compound & symmetry & case & functional & lattice thermal conductivity [W/(m·K)] & isotope-pure lattice thermal conductivity (LTC) [W/(m·K)] & κ$_{lat}$ (grain size 100 nm) [W/(m·K)] & thermal diffusivity α (lattice only) [mm²/s] & isochoric volumetric heat capacity [MJ/(m³ K)] & heat-capacity-weighted anharmonic phonon linewidth as a percentage of frequency \\
\hline
intermetallic Ti$_2$Ni$_2$GaBi & I-42d & at 600 kelvin & DFT (r2SCAN) & 4.2 & 4.2 & 2.8 & 1.7 & 2.43 & 1.4 \\